Calculated properties

Calculations on NaCl-type ScS with PBEsol yield a mean linear thermal expansivity at 300 K of 12.37 ppm/K, a Grüneisen parameter at 300 K of 1.870, a molar heat capacity at constant pressure and 300 K of 46.24 J/(mol K) and an entropy at 298.15 K of 52.08 J/(mol K).
With PBEsol+DMFT, we obtain for Fe3Al2Ge (P-3m1) a Sommerfeld coefficient of 23.856 mJ/(mol K²).
Calculations on Sc3NiPt2Sn3 (P-62m) with r2SCAN yield a hull distance of 0.0 meV atom⁻¹, an atomization energy per atom of 5.17 eV atom⁻¹, an electronic DOS g(EF) of 0.23 per eV per atom, an unenhanced Sommerfeld coefficient γ of 4.77 mJ/(mol K²), a theoretical density of 9.28 g/cc and a formation energy with SOC of -0.955 eV atom⁻¹.
Calculations on Ba2Pd7 (R-3m) with r2SCAN yield a hull distance of 0.0 meV atom⁻¹, an atomization energy per atom of 4.11 eV atom⁻¹, an electronic DOS g(EF) of 0.73 per eV per atom, an unenhanced Sommerfeld coefficient γ of 15.39 mJ/(mol K²) and a theoretical density of 9.38 g/cc.
Calculations on Be10O7N2 (P3m1, #156) with r²SCAN, harmonic, at constant volume yield a harmonic phonon specific heat Cph at 298 K using the r2SCAN functional of 239 J/(mol K).
With r²SCAN+rVV10, we obtain for BaIn3Bi2 (C2/m, #12) a hull distance of 60 meV atom⁻¹, an atomization energy per atom of 2.93 eV atom⁻¹, an electronic DOS g(EF) of 0.40 per eV per atom, an unenhanced Sommerfeld coefficient γ of 5.70 mJ/(mol K²), a theoretical density of 7.72 g/cc and a formation energy with SOC of -0.383 eV atom⁻¹.
Calculations on Au4ZnIn2Sn3 (P3m1, #156) with r2SCAN yield a hull distance of 23 meV atom⁻¹, an atomization energy per atom of 3.15 eV atom⁻¹, an electronic DOS g(EF) of 0.34 per eV per atom, an unenhanced Sommerfeld coefficient γ of 8.0 mJ/(mol K²), a theoretical density of 10.55 g/cc and a formation energy with SOC of -0.188 eV atom⁻¹.
With PBEsol+DMFT, we obtain for LaCo3CuC (P6/mmm, #191) a Sommerfeld coefficient of 15.978 mJ/(mol K²).
With r2SCAN, we obtain for Mg5Pt (Pmma, #51) a hull distance of 74 meV atom⁻¹, an atomization energy per atom of 2.71 eV atom⁻¹, an electronic DOS g(EF) of 0.45 per eV per atom, an unenhanced Sommerfeld coefficient γ of 6.36 mJ/(mol K²), a theoretical density of 4.09 g/cc and a formation energy with SOC of -0.328 eV atom⁻¹.
With r2SCAN, we obtain for MgPtZn3 (Cmcm, #63) a hull distance of 105 meV atom⁻¹, an atomization energy per atom of 2.72 eV atom⁻¹, an electronic DOS g(EF) of 0.29 per eV per atom, an unenhanced Sommerfeld coefficient γ of 3.40 mJ/(mol K²), a theoretical density of 8.53 g/cc and a formation energy with SOC of -0.350 eV atom⁻¹.
With PBEsol+DMFT, we obtain for CoNi2InSb (P3m1) a Sommerfeld coefficient of 14.150 mJ/(mol K²).
Calculations on MgRh3Ir2 (C2/m, #12) with r2SCAN yield a hull distance of 58 meV atom⁻¹, an atomization energy per atom of 5.53 eV atom⁻¹, an electronic DOS g(EF) of 0.93 per eV per atom, an unenhanced Sommerfeld coefficient γ of 13.20 mJ/(mol K²), a theoretical density of 14.02 g/cc and a formation energy with SOC of -0.162 eV atom⁻¹.
Calculations on Fe3Ge2 (R-3m, #166) with r2SCAN yield a hull distance of 24 meV atom⁻¹, an atomization energy per atom of 4.39 eV atom⁻¹, an electronic DOS g(EF) of 0.51 per eV per atom, an unenhanced Sommerfeld coefficient γ of 6.00 mJ/(mol K²) and a theoretical density of 7.53 g/cc.
With r²SCAN+U, we obtain for Fe3V5O16 (P2, #3) a hull distance of 34 meV atom⁻¹, an electronic DOS g(EF) of 0.011 per eV per atom, an unenhanced Sommerfeld coefficient γ of 0.7 mJ/(mol K²) and a theoretical density of 4.74 g/cc.
Calculations on the PdSn4 intermetallic with r2SCAN yield a relative formation volume ΔVf/V_elements of -3.63 %, an enthalpy of formation of -121.10 kJ/mol, an energy with respect to the most stable combination of other phases of 0.30 kJ/mol, an elastic modulus of 69.300 GPa, a bulk modulus B of 65.0 GPa and a shear modulus (μ) of 26.2 GPa.
Measurements on Ti3Sn (P63/mmc) find a density of 6 g/cm³. Calculations on Ti3Sn (Pmmn, #59) with r2SCAN yield a hull distance of 24 meV atom⁻¹, an electronic DOS g(EF) of 0.55 per eV per atom, an unenhanced Sommerfeld coefficient γ of 5.16 mJ/(mol K²), a theoretical density of 6.02 g/cc and a formation energy with SOC of -0.319 eV atom⁻¹.
With PBEsol+DMFT, we obtain for Rh3NiGa2 (P-3m1, #164) (-3% uniaxial strain along [1-100], other dimensions held) a Sommerfeld coefficient of 26.136 mJ/(mol K²).
With r2SCAN, we obtain for DyMnB4 (Pbam) a hull distance of 0.0 meV atom⁻¹, an electronic DOS g(EF) of 0.25 per eV per atom, an unenhanced Sommerfeld coefficient γ of 3.60 mJ/(mol K²), a theoretical density of 7.46 g/cc and a net magnetic moment excluding 4f moments of 0.00 μB per formula unit.
Calculations on Hf7Co2Bi2 (Imm2, #44) with r2SCAN yield a hull distance of 71 meV atom⁻¹, an atomization energy per atom of 5.55 eV atom⁻¹, an electronic DOS g(EF) of 0.74 per eV per atom, an unenhanced Sommerfeld coefficient γ of 19.2 mJ/(mol K²), a theoretical density of 12.87 g/cc and a formation energy with SOC of -0.220 eV atom⁻¹.
Calculations on Ag2CdSiTeSe3 (Cm, #8) with r²SCAN+rVV10 yield a phonon entropy Sph(50 K) of 77.6 J/(mol K), a phonon entropy Sph(100 K) of 158.4 J/(mol K), a phonon entropy Sph(200 K) of 270.4 J/(mol K), a phonon entropy Sph(298 K) of 343.2 J/(mol K), a phonon entropy Sph(600 K) of 478.4 J/(mol K) and a phonon entropy Sph(1000 K) of 579.2 J/(mol K).
Calculations on TiNb3 (P4/mmm, #123) with PBEsol yield a minimum optical phonon frequency ω_min at the Γ point (imaginary modes negative) of 105.8 cm-1, a mean linear thermal expansivity at 300 K of 8.217 ppm/K, a Grüneisen parameter at 300 K of 1.679, a molar heat capacity at constant pressure and 300 K of 101.00 J/(mol K) and an entropy at 298.15 K of 145.40 J/(mol K).
Calculations on BaSrAl4O8 (Imm2, #44) with r2SCAN yield a phonon entropy Sph(50 K) of 21 J/(mol K), a phonon entropy Sph(100 K) of 70 J/(mol K), a phonon entropy Sph(200 K) of 169 J/(mol K), a phonon entropy Sph(298 K) of 256 J/(mol K), a phonon entropy Sph(600 K) of 454 J/(mol K) and a phonon entropy Sph(1000 K) of 620 J/(mol K).
Calculations on C2H3K2O5P (P21/c) with r²SCAN+rVV10 yield a phonon entropy Sph(50 K) of 22 J/(mol K), a phonon entropy Sph(100 K) of 70 J/(mol K), a phonon entropy Sph(200 K) of 153 J/(mol K), a phonon entropy Sph(298 K) of 217 J/(mol K), a phonon entropy Sph(600 K) of 364 J/(mol K) and a phonon entropy Sph(1000 K) of 499 J/(mol K).
Calculations on Hf2NbAu (P4/mmm, #123) with PBEsol+DMFT yield a Sommerfeld coefficient of 8.916 mJ/(mol K²).